Sr4V3O10 in I4/mmm by DFT-PBEsol (remark: not the ground state; doubtful) → volume per atom 11.8 Å^3/atom